- In3GaSe3S [P3m1]: DFT (LDA) conventional cell volume 211.3 Å³, number of formula units Z 1, volume per atom 26.42 Å³